Si2AsP in Amm2 was studied in PBEsol, where its conventional cell volume equals 405.7 Å³, its number of atoms in the cell equals 24 and its volume per atom equals 16.90 Å³.